| Formula | Symmetry | Case | Theory | Remark | Result |
|---|---|---|---|---|---|
| orthorhombic Li1 Rb2 Sb2 Ti1 | No. 72 | Sb-121 Moessbauer spectrometry | r2SCAN+rVV10 | - | Sb IS vs. InSb 1.23 mm/s; Sb quadrupole coupling constant -4.19 mm/s; main component V_zz of the EFG tensor at Sb 9.56 ×10²¹ V/m²; quadrupole asymmetry parameter for antimony 0.44 |
| rutile-structured SiO2(100)/Mo(110) interface | - | - | r2SCAN+rVV10 | - | metal–substrate distance 1.88 Å |
| monoclinic Ni1 Sc2 Sn1 | No. 11 | - | r2SCAN | - | single-crystal elastic constant C44 60.3 GPa; single-crystal elastic constant C55 36.4 GPa; single-crystal elastic constant C66 72.8 GPa; single-crystal elastic constant C15 15.9 GPa; single-crystal elastic constant C25 3.4 GPa; single-crystal elastic constant C35 -20.7 GPa |
| ZnSe(001)–Pd5In3 interface | - | - | r2SCAN with HSE06 band edges | this method failed its lab check | Schottky barrier Φ_n 1.12 eV; Schottky barrier Φ_p 1.17 eV |